First-principles data

- Tl2PbAt4 (Cmmm): r²SCAN+rVV10 Pb–At nearest-neighbor distance 3.35 Å, Tl–At nearest-neighbor distance 3.48 Å
- Sr2GdCu2TaO8 (I4/mcm): a learned potential, harmonic, on a structure that the potential relaxed and DFT didn't lowest zone-center optical phonon frequency (MLIP, imaginary shown as negative) 55 1/cm, highest Γ-point phonon frequency without LO-TO splitting (machine-learning potential) 903 1/cm, minimum phonon frequency over cell-doubling q-points with a machine-learned interatomic potential (negative values denote imaginary frequencies) 34 1/cm, imaginary soft-mode frequency from an ML potential (most negative value, 0 if none) 0 1/cm, highest phonon wavenumber calculated with a machine-learning force field 908 1/cm, average phonon frequency from a machine-learning interatomic potential 304 1/cm
- Ni2CrTi3(PO4)6 (R3): r²SCAN+U effective mass of electrons 33.00 m_0
- Al2GeSe (I-42d), Ho(Al): r²SCAN with HSE06 band edges zero-phonon line for electron capture in charge state +1 1.44 eV, Franck-Condon shift d_FC for capture of an electron by a center of charge +1 0.39 eV, average vibrational quantum for electron capture by a centre of charge +1 24 meV, classical ΔE_b for nonradiative electron capture at charge +1 0.71 eV, emission maximum assuming radiative electron capture by a center of charge +1 1.05 eV, full width at half maximum of the emission band at 300 K for electron capture at charge +1 0.35 eV
- CsAg2YCl6 (R-3): SevenNet-l3i5 (machine-learned potential) lowest zone-center optical phonon frequency (negative if imaginary) 28.74 1/cm
- PrP3O9·3H2O (P-6): DFT (r2SCAN) E(VB) − E(VB−1) 0.08 eV
- MnPt3 (Cmmm): DFT (r2SCAN) principal EFG component V_zz at the Mn site 2.71 ×10²¹ V/m², EFG asymmetry parameter η at the Mn site 0.18, magnitude of the Mn quadrupole coupling constant 21.6 MHz, max. NQR freq. (Mn) 6.44 MHz
- WS2, N migration by the interstitial mechanism, bulk 2H, charge -1: CCSD(T) embedded in RPA+ (remark: The program warned of gap_may_close; The region's orbitals weren't clearly set apart from the rest in both structures, so the two regions may not be alike; The program warned of embedding_orbital_count_uncertain and gap_may_close; this method missed its lab check) migration barrier in the (0 0 1) plane 2.90 eV